La2ScAlO6 in R-3, rhombohedral by TASK => median optical transition energy E_med 9.993 eV
SnSeTe in I212121 by r2SCAN => median optical transition energy E_med 4.157 eV
LaMoN3 in Ama2, orthorhombic, cell parameters taken from YMoN3 by r2SCAN => median optical transition energy E_med 5.290 eV
KBiHf2O6 in R3, rhombohedral by PBEsol => median optical transition energy E_med 6.658 eV, reciprocal of the direction-averaged inverse hole effective mass 2.148 m_0
Ca5Bi2O2 in P4/mmm, tetragonal, +1.2% (001) biaxial strain by G0W0+BSE => median optical transition energy E_med 4.428 eV
2H-YCuO2 in P63/mmc, -4.5% biaxial strain in the (0001) plane, other dimensions held by mBJ => median optical transition energy E_med 7.362 eV
Cd3HgS4 in R3m, +3% biaxial strain in the (11-20) plane, other dimensions held by PBEsol => median optical transition energy E_med 3.862 eV, ⟨σ_∥⟩ (tension positive) 3.627 GPa
Cs3SF in Pm-3m, cubic by G0W0+BSE => median optical transition energy E_med 6.717 eV
K2NiF4-type calcium orthogermanate by mBJ => median optical transition energy E_med 10.87 eV
Al2SeSCl2 in Pm, monoclinic by GW (G0W0@HSE06) => median optical transition energy E_med 9.879 eV
copper aluminum disulfide in P63/mmc, hexagonal by PBEsol => median optical transition energy E_med 5.612 eV
LaAlSe2 in Cm, monoclinic, at 1.5 GPa by HSE06 => median optical transition energy E_med 3.943 eV
Pb2ZrSnO6 in P4/mmm, tetragonal by r2SCAN => median optical transition energy E_med 6.475 eV
InSeO3F in P-1, triclinic by PBEsol => median optical transition energy E_med 8.157 eV, reciprocal of the direction-averaged inverse hole effective mass 2.648 m_0
Y2ScInO6 in R-3 by MN15-L => median optical transition energy E_med 9.339 eV
CsRbC2N2 in Pm, monoclinic, (1+1) SL by DD-PBE0 => median optical transition energy E_med 15.02 eV
PbCdSe2 in Pmc21, orthorhombic by HSE06+BSE => median optical transition energy E_med 4.039 eV
tungsten(VI) oxide in P6322, hexagonal, cell parameters taken from TeO3 by TASK => median optical transition energy E_med 5.210 eV